First-principles data

monoclinic K<sub>2</sub>BiBS<sub>4</sub> (space group P2<sub>1</sub>/m)
functional: r²SCAN+rVV10
conventional cell volume (Z = 2): 413.9 Å³

monoclinic Cs<sub>2</sub>BaHg<sub>2</sub>F<sub>4</sub> (space group C2/m)
functional: r²SCAN+rVV10
conventional cell volume: 973.4 Å³
number of atoms in the cell: 36

monoclinic KMn<sub>4</sub>O<sub>8</sub> (space group Cm)
functional: DFT (r2SCAN)
conventional cell volume: 277.2 Å³
number of formula units Z: 2
volume per atom: 10.66 Å³

orthorhombic Ti<sub>3</sub>Nb<sub>2</sub>Fe<sub>3</sub>Ru<sub>2</sub>Sb<sub>5</sub> (space group Imm2)
functional: DFT (PBEsol)
conventional cell volume (30 atoms): 532.8 Å³

calcium ferrite-type CaAl<sub>2</sub>O<sub>4</sub> (space group Pnma)
functional: r²SCAN+rVV10
conventional cell volume (Z = 4): 261.8 Å³
volume per atom: 9.350 Å³

cubic Ti<sub>6</sub>In<sub>2</sub>CN (space group Fm-3m)
functional: N12
conventional cell volume: 578.4 Å³
number of atoms in the cell: 40

monoclinic Ga<sub>3</sub>AlP<sub>2</sub>As<sub>2</sub> (space group Pm)
functional: GFN1-xTB (tight binding)
conventional cell volume (8 atoms): 181.6 Å³
volume per atom: 22.70 Å³

rhombohedral Cs<sub>3</sub>Rb<sub>6</sub>Tl<sub>3</sub>Re<sub>12</sub>Te<sub>29</sub>Se (space group R3)
functional: r²SCAN+rVV10
conventional cell volume (hexagonal axes, 162 atoms): 5822 Å³

Ag2AuCu5 (space group Cmmm)
functional: DFT (r2SCAN)
conventional cell volume (Z = 2): 220.3 Å³
volume per atom: 13.77 Å³

monoclinic NiAgCu<sub>6</sub> (space group P2/m)
functional: EAM (force field)
conventional cell volume (Z = 1): 100.8 Å³

NiAs-type NbS
functional: DFT (PBEsol)
conventional cell volume: 60.50 Å³
number of formula units Z: 2

tetragonal Ta<sub>2</sub>NiPd<sub>6</sub> (space group P4<sub>2</sub>/mnm)
functional: DFT (r2SCAN)
conventional cell volume (Z = 2): 265.9 Å³
volume per atom: 14.77 Å³

Cd2Mg3O5 (space group I-4m2)
functional: PET-OMat-S (machine-learned potential)
conventional cell volume: 280.6 Å³
number of atoms in the cell: 20
volume per atom: 14.03 Å³

IrVO4 (space group Cmcm)
functional: DFT (r2SCAN)
conventional cell volume: 296.2 Å³
number of formula units Z: 4
volume per atom: 12.34 Å³

orthorhombic VCrB<sub>2</sub> (space group Amm2)
functional: PET-OMAD-S (machine-learned potential)
conventional cell volume (Z = 2): 67.82 Å³

cubic MoGe (space group P2<sub>1</sub>3)
functional: PET-OMAD-S (machine-learned potential)
conventional cell volume (8 atoms): 120.8 Å³

monoclinic Au<sub>2</sub>GeS<sub>3</sub> (space group Cc)
functional: DFT (PBEsol)
conventional cell volume: 517.9 Å³
number of atoms in the cell: 24

1T-TiS<sub>2</sub>
functional: BEEF-vdW
conventional cell volume (Z = 1): 63.54 Å³

cubic TiSiO<sub>4</sub> (space group F-43m)
functional: SCAN
conventional cell volume (24 atoms): 490.3 Å³

monoclinic W<sub>5</sub>Re<sub>2</sub> (space group C2/m)
functional: EAM (force field)
conventional cell volume: 209.8 Å³
number of formula units Z: 2

orthorhombic LaRh (space group Cmcm)
functional: DFT (r2SCAN)
conventional cell volume: 188.8 Å³
number of formula units Z: 4

HfZr5Al3 (space group P63/mcm)
functional: DFT (r2SCAN)
conventional cell volume: 367.6 Å³
number of formula units Z: 2

cubic Ti<sub>3</sub>CrN<sub>4</sub> (space group Pm-3m)
functional: DFT (r2SCAN)
conventional cell volume (Z = 1): 75.25 Å³

RuNi (space group Pm-3m)
functional: PET-OMat-S (machine-learned potential)
conventional cell volume (Z = 1): 24.66 Å³

monoclinic V<sub>8</sub>Co<sub>3</sub>Pd<sub>9</sub> (space group Cm)
functional: PET-OMat-S (machine-learned potential)
conventional cell volume (Z = 2): 552.0 Å³

monoclinic Sc<sub>2</sub>CrF<sub>8</sub> (space group C2/m)
functional: r²SCAN+U
conventional cell volume: 279.8 Å³
number of formula units Z: 2

Fr2Se3 (space group Cmc21)
functional: DFT (r2SCAN)
conventional cell volume: 823.7 Å³
number of atoms in the cell: 20
volume per atom: 41.18 Å³

cubic DyMg<sub>2</sub>Zn (space group F-43m)
functional: DFT (r2SCAN)
conventional cell volume (Z = 4): 342.7 Å³

monoclinic Ni<sub>2</sub>CuAl<sub>4</sub> (space group Cm)
functional: hybrid DFT (HSE06)
conventional cell volume (14 atoms): 185.3 Å³

cubic K<sub>3</sub>SbO<sub>4</sub> (space group P-43n)
functional: PET-OMat-S (machine-learned potential)
conventional cell volume (Z = 2): 343.9 Å³
volume per atom: 21.49 Å³

orthorhombic ZrGaH (space group Pnma)
functional: DFT (r2SCAN)
conventional cell volume (12 atoms): 155.5 Å³

CuMn2Cl6 (space group C2/m)
functional: r²SCAN+U
conventional cell volume: 381.6 Å³
number of formula units Z: 2